{"compound": "Sr6SeS5", "space_group": "C2/m", "method": "r2SCAN+rVV10", "electron effective mass along [010] [m₀]": 0.42, "electron effective mass perpendicular to that direction [m₀]": 0.41}
{"compound": "Na3BiPu2Se6", "space_group": "C2/m", "method": "r2SCAN+rVV10", "electron effective mass along [010] [m₀]": 8.6, "CB effective mass m_e* at 13° from the a* direction [m₀]": 48}
{"compound": "F3FeNa", "space_group": "Cmcm, no. 63", "method": "r2SCAN+U", "electron effective mass along the a axis [m₀]": 0.56, "electron effective mass along [010] [m₀]": 0.58, "electron effective mass along c [m₀]": 0.64}
{"compound": "K2OsO2Br4", "space_group": "I4/mmm", "method": "r2SCAN+rVV10", "m_e* (∥ ab) [m₀]": 0.69, "electron effective mass along c [m₀]": 16}
{"compound": "CuScTe2", "space_group": "P3m1, no. 156", "method": "r2SCAN+rVV10", "m_e* (∥ ab) [m₀]": 0.60, "electron effective mass along c [m₀]": 0.83}
{"compound": "MnO6Sc2Ti", "space_group": "R3, no. 146", "method": "r2SCAN+U", "m_e* (∥ ab) [m₀]": 6.3, "electron effective mass along c [m₀]": 8.4}
{"compound": "K2PtCl6", "space_group": "I4/m", "method": "r2SCAN+rVV10", "m_e* (∥ ab) [m₀]": 0.69, "electron effective mass along c [m₀]": 0.68}
{"compound": "AgGaIn4Se8", "space_group": "P-42m, no. 111", "method": "r2SCAN+rVV10", "m_e* (∥ ab) [m₀]": 0.14, "electron effective mass along c [m₀]": 0.18}